Calculated properties

[r²SCAN shifted to the HSE06 gap] NpP2ClO8 (space group C2/m): long-wavelength limit of the optical refractive index n_∞ = 1.92, electronic contribution to the dielectric constant = 3.67, refractive index at 589 nm = 2.29, birefringence Δn at long wavelengths = 0.321, Δn at 589 nm = 0.659, energy at which direct absorption first reaches 1 per micrometre = 2.00 eV
[r²SCAN] La4IrSi3 (space group Pmm2): elastic constant C11 = 104 GPa, elastic constant C12 = 58.0 GPa, elastic constant C13 = 61.6 GPa, elastic constant C22 = 111 GPa, elastic constant C23 = 48.0 GPa, elastic constant C33 = 82.6 GPa
[r²SCAN] Ba2Mg15In2 (space group R-3m): calculated bandgap energy = 0.00 eV
[r²SCAN] ordered Pd3In0.5Al0.5 (space group P4/mmm): modulus of elasticity in shear = 42.8 GPa, E-modulus = 118 GPa, Poisson ratio = 0.38, density = 10.6 g/cm^3, inverse volume compressibility = 170 GPa, universal anisotropy = 3.1
[PBEsol] NaAsS2 (space group Pm): Debye temperature (elastic) = 243.1 K
[the RPA on formation and cohesion (on r²SCAN's orbitals)] Hf2Zr2O (space group P4/mmm): RPA atomization energy per atom = 6.54 eV/atom
[r²SCAN] Sr2NiRuZn6 (space group R-3m): resistivity–mean free path product along the worst axis = 24.6 ×10⁻¹⁶ Ω m²
[r²SCAN] Sc3Cu4Ge2Si2 (space group Immm): volume-normalised absorption cross-section of a small spherical particle in water over 400–700 nm = 11 μm²/μm³, volume-normalised absorption cross-section of a small spherical particle in water over 700–1350 nm = 4.9 μm²/μm³
[r²SCAN+rVV10] C16H8Cl2CuN2O4 (space group P2_1): convex hull distance ΔE_hull = 318 meV atom⁻¹, cohesive energy of the solid = 5.33 eV/atom, density = 1.98 g/cm^3
[HSE06] Na3NiPd2O6 (space group C2/m): calculated bandgap energy = 0.70 eV
[r²SCAN+rVV10] Na3LuCl6 (space group R-3): convex hull distance ΔE_hull = 12 meV atom⁻¹, cohesive energy of the solid = 3.92 eV/atom, density = 3.00 g/cm^3
[r²SCAN+rVV10] cubic SrPd2(111) on top of GaSe(0001) [P6_3/mmc]: minimum interfacial distance = 2.44 Å, interface dipole Δ = -0.98 eV
[r²SCAN+rVV10 with HSE06 band edges] AgBi2Se3Cl (space group P2_1/m), chlorine-site oxygen (OCl), in the growth regime where the defect forms most readily: charge-state 0 formation energy (E_F at the VB maximum) = 1.89 eV, charge-state -1 formation energy (E_F at the VB maximum) = 1.90 eV
[r²SCAN+rVV10] La6Sb2As3Te (space group C2/m): Bader volume averaged over La sites = 23.7 Å³, Bader volume averaged over Sb sites = 43.4 Å³, Bader volume averaged over As sites = 36.7 Å³, Bader volume averaged over Te sites = 42.3 Å³
[r²SCAN] indium metal (space group I4/mmm), (103) slab: E_vac − E_F = 3.97 eV; vs experimental value: In (I4/mmm): work function = 4.09 eV (polycrystal, photoelectric effect)
[r²SCAN] Sr2Au2Al (space group Fdd2): volume per atom = 26.8 Å3/atom
[r²SCAN+U] HfMoO4 (space group P21/c): formation energy from the elements = -2.93 eV/atom
[r²SCAN] YAgOTe (space group P4/nmm): EFG V_zz (Ag) = -1.40 ×10²¹ V/m², EFG asymmetry parameter η at the Ag site = 0.00, EFG V_zz (Y) = 9.46 ×10²¹ V/m², EFG asymmetry parameter η at the Y site = 0.00, EFG V_zz (O) = 0.055 ×10²¹ V/m², EFG asymmetry parameter η at the O site = 0.00
[r²SCAN+rVV10] hexagonal CdSe(11-20) on top of trigonal Te(10-10): work of separation W_sep = 0.22 J m⁻², minimum interfacial distance = 3.32 Å, interface dipole Δ = 0.16 eV
[r²SCAN + spin-orbit coupling] ordered In0.875Al0.125P (space group F-43m): intrinsic conductivity normalised by the relaxation time τ at 900 K = 0.0013 ×10¹⁸ per Ω m s
[an optimally tuned hybrid (PBE-based, with a spin-orbit correction)] pyrite-type magnesium ditelluride: calculated E_g,dir − E_g,fund (OT hybrid functional) = 0.00 eV
[r²SCAN] Ni on α-Ga2O3(0001): γ_int = 2.10 J m⁻²
[r²SCAN] NiCuAl (space group Cmcm): magnetic moment per atom = 0.00 μB per atom
[r²SCAN] Ta2Cr3Fe (space group R-3m): magnetic moment per atom = 0.56 μB per atom